| Formula | Symmetry | System | Method | Remark | Result |
|---|---|---|---|---|---|
| CaCo₅O₁₀ | C2/c | temperature: 300 | HSE06 | - | four-phonon scattering fraction for heat-carrying phonons at room temperature (BTE, HSE06) 3.8 %; cutoff MFP giving half of the total lattice thermal conductivity at room temperature by the BTE with the HSE06 hybrid functional 37.6 nm |
| Ca(HSeO3)2·H2O | P-1 | - | r²SCAN | - | static dielectric constant κ 6.2 |
| KHo2CuSe4 | Cmcm | at 300 K | r2SCAN+rVV10 | - | κ_ph ∥ a 3.3 W/(m K); lattice thermal conductivity κ_l in the b direction 1.7 W/(m K); lattice thermal conductivity κ_l in the c direction 1.7 W/(m K) |
| Na3SrEu2Bi3 | Amm2 | - | r2SCAN+rVV10 shifted to the HSE06 gap | - | long-wavelength refractive index 3.13; electronic contribution to the dielectric constant 9.77; refractive index n (λ = 589 nm) 3.49; birefringence in the long-wavelength limit 0.084; birefringence value (Δn) at λ = 589 nm 0.140; absorption threshold for vertical transitions at α = 1 μm⁻¹ 0.86 eV |
| BaSiB₂Se₆ | P1 | - | r²SCAN | - | shear modulus of elasticity 25.3 GPa; E 63.0 GPa; Poisson's ratio 0.25; calculated density 4.80 g/cc; B 40.9 GPa; Ranganathan–Ostoja-Starzewski anisotropy index 1.2 |
| Ba₄PdAg₃ | Pmm2 | - | r²SCAN | - | spectral width of the hyperbolic regime 0.00 eV; average imaginary part of the interband relative permittivity (800–2500 nm) 18 |
| MgHf₂Ti | P4/mmm | - | r²SCAN | - | volume per atom 21.0 Å³/atom |
| BiMnVO₅ | P1̄ | at T = 300 K | r2SCAN+U | - | single-grain lattice thermal conductivity κ_l (a axis, 100 nm grain) 2.2 W/(m K); b-axis lattice thermal conductivity of a single 100 nm grain 2.2 W/(m K); grain-interior phonon thermal conductivity parallel to c at 100 nm grain size 2.5 W/(m K) |
| V₃O₅F₃ | Cc | - | HSE06 | - | calculated smallest direct band-gap energy E_g,dir 2.09 eV |
| Ta2O5 | Cm | interstitial O | DD-RSH-CAM | further charges may be stable | E(+3/+2) - E_VBM 1.28 eV; E_CBM - E(+3/+2) 4.50 eV; E(+2/-2) - E_VBM 2.30 eV; E_CBM - E(+2/-2) 3.47 eV |
| Sc₃RhZn | Cmcm | - | r²SCAN | - | shear modulus of elasticity 37.8 GPa; E 99.0 GPa; Poisson's ratio 0.31; calculated density 5.29 g/cc; B 86.2 GPa; Ranganathan–Ostoja-Starzewski anisotropy index 0.34 |
| La₄Ti₃O₁₂ | P1̄ | - | r2SCAN shifted to the HSE06 gap | - | absorption threshold for vertical transitions at α = 1 μm⁻¹ 5.01 eV; calculated energy difference ΔE (absorption onset minus band gap) 0.15 eV; absorption threshold for vertical transitions at α = 10 μm⁻¹ 5.28 eV; linear absorption coefficient (direct transitions, 589 nm) 0.00 per μm; ideal solar cell efficiency for a 0.5 μm thick absorber with direct absorption only 0.0 % |